crystal, space group, functional, remark, net magnetic moment [μB/formula unit]
ThSiTe, I4/mmm, r2SCAN+rVV10, -, 0.00
Li2MgSnS4, I-4, r2SCAN meta-GGA, -, 0.00
YAu2, I4/mmm, r2SCAN meta-GGA, -, 0.00
ZrIrSn, Pnma, r2SCAN meta-GGA, -, 0.00
Cs3La3PuTe8, R-3m, r2SCAN+rVV10, -, 0.00
Be2SnGeP4, I-4, r2SCAN meta-GGA, -, 0.00
Fe2CoMn, R3m, LAK, another spin order may be lower, 10.25
tungsten dioxydichloride (WO2Cl2), Imm2, r2SCAN+D4, -, 0.00
Nb2TiVO8, Cmmm, AM05, another spin order may be lower, 2.63
CsCl-type NiMn, -, rev-vdW-DF2, -, 4.36
NiVO4, C2/m, DFT (PBEsol), -, 0.53
Fe2IrAl3, P4/mmm, HSE03, other calculations of this phase find no net moment, 4.44
HfO2, R-3, HSE06+D3, -, 0.00
GdDyC4, Cmmm, r2SCAN meta-GGA, 4f moments left out, 0.00
CoRuNi2Si2, Pmn21, r2SCAN meta-GGA, another spin order may be lower, 1.88
barium superoxide (Ba(O2)2), P21/c, r2SCAN meta-GGA, -, 2.0
NaFeS2, P21/c, r2SCAN meta-GGA, -, 0.00
Ca5Y4Ge10, Cmmm, r2SCAN meta-GGA, -, 0.00
CuMg3Cl8, C2/m, r2SCAN+rVV10, -, 0.00
MgSnP2, Pna21, r2SCAN meta-GGA, -, 0.00
NaMo6Se2S6, R-3, r2SCAN meta-GGA, the magnetic order is undecided, 1.14
CrGaAl2, I4/mmm, r2SCAN meta-GGA, -, 0.00
Li3PdHF2, R-3m, r2SCAN meta-GGA, -, 0.00
LuMnFe, P-3m1, r2SCAN meta-GGA, the magnetic order is undecided, 0.00
SmSbOSe2, Pnma, HSE06+D3, 4f moments left out, 0.00
Ba2TiRuO6, Fm-3m, RPBE, -, 2.0
Mn2ZrSe4, P4122, r2SCAN meta-GGA, -, 0.00
CaNdAlO4, P4/nmm, HSE06 hybrid DFT, 4f moments left out, 0.00
IrCo3Ni, Cm, DFT-LDA, another spin order may be lower, 5.47
yttrium trichloride (YCl3), P63/m, r2SCAN+rVV10, -, 0.00
YZnGaO4, P-1, r2SCAN meta-GGA, -, 0.00
MgCoBr4, C2/m, r2SCAN+U+rVV10, -, 0.00